DFT results

When triclinic C₇H₆BFO₂ (P1̄) is calculated with r²SCAN + SOC, the spin-splitting energy ΔE (VB) is 0.00 meV, the valence-band spin-splitting constant is 0.00 eV Å, the conduction-electron spin splitting is 0.00 meV and the linear spin-splitting coefficient of the conduction band is 0.00 eV Å.
We ran r²SCAN + SOC on orthorhombic AsCs₂LiS₄ (Fddd) and found that its spin-splitting energy ΔE (VB) is 0.00 meV, its valence-band spin-splitting constant is 0.00 eV Å, its conduction-electron spin splitting is 0.00 meV and its linear spin-splitting coefficient of the conduction band is 0.00 eV Å.
When LaPtI (P-3m1) is calculated with r²SCAN + SOC, the spin-splitting energy ΔE (VB) is 0.00 meV, the valence-band spin-splitting constant is 0.00 eV Å, the conduction-electron spin splitting is 0.00 meV and the linear spin-splitting coefficient of the conduction band is 0.00 eV Å.
When C9H7ClO2 (P21/c) is calculated with r²SCAN + SOC, the spin-splitting energy ΔE (VB) is 0.00 meV, the valence-band spin-splitting constant is 0.00 eV Å, the conduction-electron spin splitting is 0.00 meV and the linear spin-splitting coefficient of the conduction band is 0.00 eV Å.
We ran r²SCAN + SOC on CaPt(PO4)2 (P-3) and found that its spin-splitting energy ΔE (VB) is 0.00 meV, its valence-band spin-splitting constant is 0.00 eV Å, its conduction-electron spin splitting is 0.00 meV and its linear spin-splitting coefficient of the conduction band is 0.00 eV Å.
We ran r²SCAN + SOC on zircon-type hafnium(IV) silicate and found that its spin-splitting energy ΔE (VB) is 0.00 meV, its valence-band spin-splitting constant is 0.00 eV Å, its conduction-electron spin splitting is 0.00 meV and its linear spin-splitting coefficient of the conduction band is 0.00 eV Å.
When rhombohedral AgCl₈Ga₂Tl (R3̄) is calculated with r²SCAN + SOC, the spin-splitting energy ΔE (VB) is 0.00 meV, the valence-band spin-splitting constant is 0.00 eV Å, the conduction-electron spin splitting is 0.00 meV and the linear spin-splitting coefficient of the conduction band is 0.00 eV Å.
We ran r²SCAN + SOC on tetragonal P₄SiSr₄ (P4₂/nmc) and found that its spin-splitting energy ΔE (VB) is 0.00 meV, its valence-band spin-splitting constant is 0.00 eV Å, its conduction-electron spin splitting is 0.00 meV and its linear spin-splitting coefficient of the conduction band is 0.00 eV Å.
When vacancy-ordered double perovskite Cs2PtBr6 (Fm-3m) is calculated with r²SCAN + SOC, the spin-splitting energy ΔE (VB) is 0.00 meV, the valence-band spin-splitting constant is 0.00 eV Å, the conduction-electron spin splitting is 0.00 meV and the linear spin-splitting coefficient of the conduction band is 0.00 eV Å.
When monoclinic F₃HSr (P2₁/c) is calculated with r²SCAN + SOC, the spin-splitting energy ΔE (VB) is 0.00 meV, the valence-band spin-splitting constant is 0.00 eV Å, the conduction-electron spin splitting is 0.00 meV and the linear spin-splitting coefficient of the conduction band is 0.00 eV Å.
When rhombohedral Bi₂O₂₄P₆Ti₃ (R3) is calculated with r²SCAN + SOC, the spin-splitting energy ΔE (VB) is 0.00 meV, the conduction-electron spin splitting is 7 meV and the linear spin-splitting coefficient of the conduction band is 0.11 eV Å.
When C23H30O9 (P1) is calculated with r²SCAN + SOC, the spin-splitting energy ΔE (VB) is 0.00 meV and the conduction-electron spin splitting is 0.00 meV.
We ran r²SCAN + SOC on monoclinic mercury(I) nitrite (P2₁/c) and found that its spin-splitting energy ΔE (VB) is 0.00 meV, its valence-band spin-splitting constant is 0.00 eV Å, its conduction-electron spin splitting is 0.00 meV and its linear spin-splitting coefficient of the conduction band is 0.00 eV Å.
We ran r²SCAN + SOC on triclinic C₁₃H₁₆ClNOS (P1̄) and found that its spin-splitting energy ΔE (VB) is 0.00 meV, its valence-band spin-splitting constant is 0.00 eV Å, its conduction-electron spin splitting is 0.00 meV and its linear spin-splitting coefficient of the conduction band is 0.00 eV Å.
When tetragonal Al₂CS (P4̄m2) is calculated with r²SCAN + SOC, the spin-splitting energy ΔE (VB) is 0.00 meV and the conduction-electron spin splitting is 0.00 meV.
When Cs2K2BeAs2 (R-3m) is calculated with r²SCAN + SOC, the spin-splitting energy ΔE (VB) is 0.00 meV, the valence-band spin-splitting constant is 0.00 eV Å, the conduction-electron spin splitting is 0.00 meV and the linear spin-splitting coefficient of the conduction band is 0.00 eV Å.
When orthorhombic O₂PdRb₂ (Immm) is calculated with r²SCAN + SOC, the spin-splitting energy ΔE (VB) is 0.00 meV, the valence-band spin-splitting constant is 0.00 eV Å, the conduction-electron spin splitting is 0.00 meV and the linear spin-splitting coefficient of the conduction band is 0.00 eV Å.
When rhombohedral MgPbS₂ (R3̄m) is calculated with r²SCAN + SOC, the spin-splitting energy ΔE (VB) is 0.00 meV, the valence-band spin-splitting constant is 0.00 eV Å, the conduction-electron spin splitting is 0.00 meV and the linear spin-splitting coefficient of the conduction band is 0.00 eV Å.
When C15H11BrO2S (P-1) is calculated with r²SCAN + SOC, the spin-splitting energy ΔE (VB) is 0.00 meV, the valence-band spin-splitting constant is 0.00 eV Å, the conduction-electron spin splitting is 0.00 meV and the linear spin-splitting coefficient of the conduction band is 0.00 eV Å.
When Rb3SrPb2F9 (P-3m1) is calculated with r²SCAN + SOC, the spin-splitting energy ΔE (VB) is 0.00 meV, the valence-band spin-splitting constant is 0.00 eV Å, the conduction-electron spin splitting is 0.00 meV and the linear spin-splitting coefficient of the conduction band is 0.00 eV Å.
When tetragonal BaO₅PdY₂ (P4/mbm) is calculated with r²SCAN + SOC, the spin-splitting energy ΔE (VB) is 0.00 meV, the valence-band spin-splitting constant is 0.00 eV Å, the conduction-electron spin splitting is 0.00 meV and the linear spin-splitting coefficient of the conduction band is 0.00 eV Å.
When monoclinic diprotactinium pentoxide (C2/c) is calculated with r²SCAN + SOC, the spin-splitting energy ΔE (VB) is 0.00 meV, the valence-band spin-splitting constant is 0.00 eV Å, the conduction-electron spin splitting is 0.00 meV and the linear spin-splitting coefficient of the conduction band is 0.00 eV Å.
When Rb2HfS4 (Pbca) is calculated with r²SCAN + SOC, the spin-splitting energy ΔE (VB) is 0.00 meV, the valence-band spin-splitting constant is 0.00 eV Å, the conduction-electron spin splitting is 0.00 meV and the linear spin-splitting coefficient of the conduction band is 0.00 eV Å.
When triclinic C₉H₁₈CoN₃OS₂ (P1̄) is calculated with r²SCAN + SOC, the spin-splitting energy ΔE (VB) is 0.00 meV, the valence-band spin-splitting constant is 0.00 eV Å, the conduction-electron spin splitting is 0.00 meV and the linear spin-splitting coefficient of the conduction band is 0.00 eV Å.
When orthorhombic silicon diphosphide (Pbam) is calculated with r²SCAN + SOC, the spin-splitting energy ΔE (VB) is 0.00 meV, the valence-band spin-splitting constant is 0.00 eV Å, the conduction-electron spin splitting is 0.00 meV and the linear spin-splitting coefficient of the conduction band is 0.00 eV Å.
We ran r²SCAN + SOC on Cs4Na2BiAs (P-6m2) and found that its spin-splitting energy ΔE (VB) is 0.00 meV and its conduction-electron spin splitting is 0.00 meV.
We ran r²SCAN + SOC on monoclinic In₈S₃Te₁₂ (C2/c) and found that its spin-splitting energy ΔE (VB) is 0.00 meV, its valence-band spin-splitting constant is 0.00 eV Å, its conduction-electron spin splitting is 0.00 meV and its linear spin-splitting coefficient of the conduction band is 0.00 eV Å.
When LaSb3S6 (P21/m) is calculated with r²SCAN + SOC, the spin-splitting energy ΔE (VB) is 0.00 meV, the valence-band spin-splitting constant is 0.00 eV Å, the conduction-electron spin splitting is 0.00 meV and the linear spin-splitting coefficient of the conduction band is 0.00 eV Å.
We ran r²SCAN + SOC on trigonal tricalcium diantimonide (P3̄m1) and found that its spin-splitting energy ΔE (VB) is 0.00 meV, its valence-band spin-splitting constant is 0.00 eV Å, its conduction-electron spin splitting is 0.00 meV and its linear spin-splitting coefficient of the conduction band is 0.00 eV Å.
We ran r²SCAN + SOC on monoclinic Cd₂O₈Pb₃ (C2/m) and found that its spin-splitting energy ΔE (VB) is 0.00 meV, its valence-band spin-splitting constant is 0.00 eV Å, its conduction-electron spin splitting is 0.00 meV and its linear spin-splitting coefficient of the conduction band is 0.00 eV Å.
We ran r²SCAN + SOC on hexagonal tungsten(IV) telluride (P6̄m2) and found that its spin-splitting energy ΔE (VB) is 530 meV and its conduction-electron spin splitting is 190 meV.
When rhombohedral F₆SnSr (R3̄) is calculated with r²SCAN + SOC, the spin-splitting energy ΔE (VB) is 0.00 meV, the valence-band spin-splitting constant is 0.00 eV Å, the conduction-electron spin splitting is 0.00 meV and the linear spin-splitting coefficient of the conduction band is 0.00 eV Å.